{"compound": "LaFeReO6", "space_group": "P1", "method": "r2SCAN", "total spin moment [μB per formula unit]": 4.00}
{"compound": "WMoO6", "space_group": "Pc", "method": "r2SCAN", "total spin moment [μB per formula unit]": 0.00}